{"compound": "PtMgO3", "space_group": "R-3, no. 148", "method": "PBEsol, quasi-harmonic to first order", "PBEsol coefficient of linear thermal expansion (CLTE) at room temperature, averaged over the three axes [ppm/K]": 6.6, "PBEsol mean coefficient of linear thermal expansion (CLTE) between 300 and 1000 K [ppm/K]": 8.3, "thermodynamic Gruneisen parameter γth from PBEsol at room temperature": 1.13, "PBEsol linear CTE along a at room temperature [ppm/K]": 6.1, "CTE along b at room temperature (PBEsol) [ppm/K]": 6.1, "αc (300 K, PBEsol) [ppm/K]": 7.5}
{"compound": "MgTl2Cl2", "space_group": "P-3m1, no. 164", "method": "r²SCAN+rVV10", "plasma frequency anisotropy (ωp,max − ωp,min) [eV]": 5.95}
{"compound": "Zr3Sc7Si6", "space_group": "P-62m, no. 189", "method": "r²SCAN, from the Fermi surface", "average plasma frequency ωp [eV]": 1.28}
{"compound": "Br|Si3|CH3 at −1.2% strain with 9×10¹² electrons per cm²", "method": "LDA (rigid bands)", "electric-field-induced change in Eg [meV]": 23, "voltage on the gate [V]": 0.508, "capacitance-equivalent thickness (CET) [nm]": 1.49}
{"compound": "BaPd2Al2", "space_group": "I4/mmm", "method": "DFT-r2SCAN", "solar absorptivity of a planar surface [%]": 31, "Q_LSP (−ε′/ε″) at 633 nm": 1.26, "reflectivity R(λ = 633 nm) [%]": 73, "T_vis (daylight, 10 nm thick film) [%]": 51, "reflectance contrast between polarisations at 633 nm [points]": 8, "ratio of the two largest principal plasma energies (smaller/larger)": 1}
{"compound": "TiHfC2", "space_group": "P4/mmm, no. 123", "system": "(1 1 0) face, film 6.7 angstroms in thickness", "method": "PW91", "E_vac − EF [eV]": 4.1}
{"compound": "HfGeN2", "space_group": "R3m, no. 160", "method": "DFT-PBEsol", "hole eff. mass (directional harmonic avg.) [mₑ]": 0.577, "VRH shear modulus G [GPa]": 47.84, "modulus of elasticity (Hill average) [GPa]": 130.8, "elastic stiffness c11 [GPa]": 207.5, "elastic stiffness c12 [GPa]": 131.7}
{"compound": "U11C4S4", "space_group": "C2/m, no. 12", "method": "DFT-r2SCAN", "largest local moment [μ_B]": 2.03, "magnetization [T]": 0.00, "magnitude of the spin polarization at the Fermi level [%]": 0.0, "energy gain of the FM state over the most stable alternative spin configuration [meV per magnetic atom]": -5}
{"compound": "L10 ZnPd", "space_group": "P4/mmm, no. 123", "method": "DFT-PBEsol", "phonon-limited electrical resistivity at room temperature in the lowest-resistivity direction [μΩ-cm]": 2.54, "ρ_max/ρ_min over crystal directions": 1.87, "electron-phonon resistivity at 77 K in the Ziman approximation [μΩ-cm]": 0.67, "temperature coefficient of resistivity (TCR) due to electron-phonon scattering at room temperature [% per K]": 0.352, "τ_Drude(300 K) [fs]": 24.9, "ħω_p (PBEsol) [eV]": 7.30}
{"compound": "NbCo3N4", "space_group": "P-43m, no. 215", "method": "DFT-r2SCAN", "average volume per atom [A^3/atom]": 11}
{"compound": "Hf5Ga2O13", "space_group": "Cm, no. 8", "system": "spin-restricted", "method": "DFT-PBE", "average volume per atom [A^3/atom]": 14}
{"compound": "Th3SbO6", "space_group": "R3m", "method": "r²SCAN+rVV10", "magnetic moment [μB per atom]": 0.0}